{"formula": "TlMnGe₂Br₈", "sg": "P1̄", "xc": "r²SCAN+U+rVV10", "E_VBM − E_VBM(opposite spin) [eV]": 0.11, "onset of opposite-spin states above the bottom of the conduction band [eV]": 2.32}
{"formula": "β-YF3-type ytterbium fluoride", "xc": "r²SCAN", "E_VBM − E_VBM(opposite spin) [eV]": 0.93, "onset of opposite-spin states above the bottom of the conduction band [eV]": 6.28}
{"formula": "YbB₂O₄Cl", "sg": "P1̄", "xc": "r²SCAN", "E_VBM − E_VBM(opposite spin) [eV]": 0.06, "onset of opposite-spin states above the bottom of the conduction band [eV]": 5.51}
{"formula": "chromium carbodiimide", "sg": "R3̄c", "xc": "r²SCAN", "E_VBM − E_VBM(opposite spin) [eV]": 0.93, "onset of opposite-spin states above the bottom of the conduction band [eV]": 0.23}